First-principles data

Ni7Cd2B7 (space group Cmcm) was studied in r²SCAN, where its net magnetic moment equals 0.00 μB/formula unit.

Within r²SCAN, Cs2RbFe2GaO6 (space group P2_1) is found to have a total magnetic moment of 0.00 μB per formula unit.

BaTaO3 (space group Pm-3m) was studied in r²SCAN, where its magnetic moment per formula unit equals 0.00 μB.

SiCH2 (space group P3m1) was studied in r²SCAN, where its total spin moment equals 0.00 μB/formula unit.

Heusler FeCo2Sn was studied in PBEsol+SOC, where its total spin moment equals 5.58 μB/formula unit.

Within r²SCAN, LaYMg6 (space group R-3m) is found to have a net moment of 0.00 μB per formula unit.

Co3Al2Si3O12 (space group Ia-3d) was studied in r2SCAN+U, where its total magnetic moment equals 0.00 μB/formula unit.

Ba2MnTeO6 (space group Fm-3m) was studied in HSEsol (remark: not the ground state), where its net magnetic moment per formula unit equals 5.0 μB.

Within LDA, Fe3CuNi2Ge2 (space group Fmmm) (remark: another spin order may be lower) is found to have a total spin moment of 5.46 μB/formula unit.

Ni2Ga2O5 (space group Pmma) was studied in r2SCAN+U, where its total magnetic moment equals 0.00 μB per formula unit.

Within HSE, RbTlI2Br2 (space group C2/c) is found to have a total magnetic moment per formula unit of 0.00 μB.

Within r2SCAN+rVV10, La4BiO4Cl (space group Cmmm) is found to have a total spin moment of 0.00 μB per formula unit.